[r2SCAN meta-GGA] rhombohedral Pd3AuSb8 (space group R-3, #148), substitutional In impurity at the Sb site (next to 1 Au, 2 Pd and 1 Sb), site fraction 1/16: lattice constant a = 9.288 angstrom, c-axis lattice parameter = 11.42 angstrom, average nearest-neighbor distance at the 4-coordinate dopant site = 2.784 angstrom, change in cell volume per atom = 0.124 %
[r2SCAN+D3(BJ)] Sn3Ge2S5Se5 (space group Cm): lattice constant a = 22.40 angstrom, lattice parameter b = 3.654 angstrom, c-axis lattice parameter = 8.803 angstrom, D_calc = 5.007 g/cc, average distance from each atom to its closest neighbor = 2.534 angstrom, lattice angle β of the conventional cell = 103.5 degrees